{"formula": "TiO", "sg": "P-6m2", "xc": "BEEF-vdW", "volume of the unit cell [Å³]": 19.78, "number of formula units Z": 1, "volume per atom [Å³]": 9.888}
{"formula": "Sr5Al2Bi", "sg": "I4/mcm", "xc": "DFT-r2SCAN", "volume of the conventional unit cell (32 atoms) [Å³]": 1196}
{"formula": "Pb2GeSi5", "sg": "Cm", "xc": "DFT-r2SCAN", "unit-cell volume [Å³]": 394.1, "number of atoms in the cell": 16}
{"formula": "Cd4K2RbCsAs4", "sg": "#12", "xc": "DFT-r2SCAN", "unit cell volume [Å³]": 763.5, "number of formula units Z": 2}
{"formula": "CuPd6As", "sg": "#139", "xc": "DFT-r2SCAN", "unit-cell volume [Å³]": 232.0, "number of atoms in the cell": 16}
{"formula": "Zn3Rb2S4", "sg": "#72", "xc": "DFT-r2SCAN", "unit cell volume [Å³]": 864.4, "number of atoms in the cell": 36, "volume per atom [Å³]": 24.01}
{"formula": "BiSb3Te6", "sg": "#160", "xc": "r²SCAN+rVV10", "volume of the unit cell (hexagonal axes, 30 atoms) [Å³]": 1002}
{"formula": "cristobalite-type boron arsenate", "xc": "DFT-r2SCAN", "cell volume (Z = 2) [Å³]": 137.2, "volume per atom [Å³]": 11.43}
{"formula": "Fe2NaF7", "sg": "#15", "xc": "r²SCAN+U", "unit cell volume [Å³]": 566.4, "number of formula units Z": 4, "volume per atom [Å³]": 14.16}
{"formula": "tetragonal potassium azide", "xc": "DFT-PBEsol", "unit cell volume (16 atoms) [Å³]": 259.1}
{"formula": "MoWS4", "sg": "#51", "xc": "r²SCAN+D4", "cell volume [Å³]": 218.4, "number of formula units Z": 2}
{"formula": "GeSi6C", "sg": "#160", "xc": "MACE-MPA-0 (machine-learned potential)", "unit cell volume (hexagonal axes, 24 atoms) [Å³]": 438.6}
{"formula": "AgAuCaGe2", "sg": "#22", "xc": "vdW-DF2", "conventional cell volume (Z = 4) [Å³]": 470.5}
{"formula": "carbon dioxide", "sg": "#136", "xc": "r²SCAN+D3(BJ)-ATM", "unit cell volume [Å³]": 84.47, "number of atoms in the cell": 6, "volume per atom [Å³]": 14.08}
{"formula": "CuDyRb2Cl6", "sg": "#225", "xc": "SevenNet-l3i5 (machine-learned potential)", "unit cell volume (40 atoms) [Å³]": 1128}
{"formula": "aluminium arsenide", "xc": "r²SCAN+D3(BJ)", "unit cell volume [Å³]": 181.1, "number of atoms in the cell": 8}
{"formula": "Zn2Cu3", "sg": "#166", "xc": "DFT-r2SCAN", "unit cell volume (hexagonal axes) [Å³]": 184.3, "number of atoms in the cell": 15, "volume per atom [Å³]": 12.29}
{"formula": "GaBi2AgO5", "sg": "#14", "xc": "r²SCAN+rVV10", "cell volume V (36 atoms) [Å³]": 536.4}
{"formula": "Cd3BeTe4", "sg": "#121", "xc": "PET-MAD-S 1.6 (machine-learned potential)", "unit cell volume (Z = 2) [Å³]": 502.5, "volume per atom [Å³]": 31.41}
{"formula": "LuHoF6", "sg": "#225", "xc": "r²SCAN0", "unit cell volume (Z = 4) [Å³]": 627.5}
{"formula": "Rb2Co3As2O9", "sg": "C2", "xc": "DFT-r2SCAN", "unit-cell volume [Å³]": 460.8, "number of formula units Z": 2}
{"formula": "Ba8AuTa7O16N8", "sg": "P4mm", "xc": "DFT-r2SCAN", "unit cell volume [Å³]": 566.8, "number of atoms in the cell": 40}
{"formula": "Cu4ScSb2", "sg": "#136", "xc": "PET-OMat-S (machine-learned potential)", "unit-cell volume (14 atoms) [Å³]": 240.2}
{"formula": "Zn3CdSTe3", "sg": "#38", "xc": "PET-OMat-S (machine-learned potential)", "cell volume [Å³]": 458.2, "number of formula units Z": 2}
{"formula": "niobium(III) nitride", "sg": "#225", "xc": "MACE-MPA-0 (machine-learned potential)", "conventional cell volume (Z = 4) [Å³]": 88.15}
{"formula": "MgS", "sg": "F-43m", "xc": "SCAN", "unit cell volume (Z = 4) [Å³]": 179.5}
{"formula": "GaInNAs", "sg": "#160", "xc": "PET-MAD-S 1.6 (machine-learned potential)", "volume of the unit cell (hexagonal axes, 12 atoms) [Å³]": 228.2, "volume per atom [Å³]": 19.02}
{"formula": "VTaNb2N4", "sg": "P4/mmm", "xc": "DFT-PBEsol", "conventional cell volume [Å³]": 80.76, "number of atoms in the cell": 8}
{"formula": "Cd5Hg3Se6Te2", "sg": "R3m", "xc": "PET-MAD-S 1.6 (machine-learned potential)", "cell volume V (hexagonal axes) [Å³]": 1474, "number of formula units Z": 3}
{"formula": "hafnium zirconate", "sg": "#4", "xc": "DFT-PBEsol", "unit cell volume (12 atoms) [Å³]": 133.2}
{"formula": "In2Ni3Ag", "sg": "#187", "xc": "DFT-PBE", "unit cell volume [Å³]": 104.0, "number of formula units Z": 1}
{"formula": "FeMoV6", "sg": "#123", "xc": "DFT-PBEsol", "unit cell volume (Z = 1) [Å³]": 101.9}